Computed values

formula  symmetry  functional  result
NaLiCd3O4 (sodium lithium cadmium oxide)  Cm, no. 8  HSE06  conventional cell volume (Z = 2) 255.6 Å³
Lu-Y-Pd-Al compound LuYPd4Al2  P-6m2, no. 187  r2SCAN  unit-cell volume (8 atoms) 146.9 Å³; volume per atom 18.36 Å³
CsRbYF5  C2221  r2SCAN  cell volume 636.5 Å³; number of atoms in the cell 32
Cd4SnSiO8  I-4, no. 82  MACE-MPA-0 (machine-learned potential)  conventional cell volume 428.8 Å³; number of formula units Z 2